- Al$_{4}$Sb$_{3}$As (P2$_{1}$): GGA-PBEsol G$_{VRH}$ 32.31 GPa, polycrystalline Young's modulus (Hill) 81.40 GPa, mixing enthalpy with respect to Pa-3 AlAs and Pa-3 AlSb 14.71 meV/atom, isotropic Poisson ratio (VRH) 0.260, empirically estimated Vickers hardness 4.879 GPa, longitudinal sound velocity v$_{l}$ (polycrystalline) 4.671 km/s
- beta-Ga2Se3 (Cc): r²SCAN maximum squared thickness-shear coupling factor 0.6 %, maximum clamped-film piezoelectric constant e$_{31}$,f 0.14 C/m2, highest figure of merit for piezoelectric energy harvesting 0.2 GPa
- VNi2Ga (Fm-3m): N12 calculated E$_{gap}$ 0.0 eV
- MgTiCuZn (F-43m): r²SCAN (remark: without LO-TO splitting) highest-frequency Γ mode without LO–TO splitting 294 cm⁻¹